Computed values

According to r2SCAN with HSE06's shift, amorphous Al57Y33Ti10 oxide (remark: a learned potential made the glass) has a calculated Tauc gap of 4.57 eV and a refractive index at 633 nm of 1.845.